DFT results

CoNi12Ge3 (P4/mmm)
functional: r²SCAN
Ge 4p PDOS per atom integrated over occupied states: 3.1
occupied Ge 4p band centre relative to EF: -5.02 eV

Ni(O2)F (C2221), at 300 K
functional: r²SCAN+U
remark: metallic, and in good metals electrons carry most of the heat; the lattice part leaves out scattering by electrons, so may be too high
phonon thermal conductivity (κph): 2.2 W/mK
lattice thermal conductivity without isotope scattering: 2.2 W/mK
phonon thermal conductivity for a grain size of 100 nm: 1.9 W/mK
phonon thermal diffusivity Dph: 0.68 mm²/s
volumetric specific heat at constant volume: 3.19 MJ/(m³ K)
anharmonic phonon linewidth as a percentage of phonon frequency (weighted by heat capacity): 6.9